Laboratory data

## Cu
Experimental results
Sommerfeld coefficient: 0.7 mJ/(mol K²)

## UPd2Al3 (ordered state)
Experimental results
Sommerfeld coefficient: 150 mJ/(mol K²)